Computed values

(110)-oriented tetragonal AgGaS4Zn2 surface [#121], terminated by AgGaS2 over S, from the bulk band edges / HSE / surface electron affinity χ 3.8 eV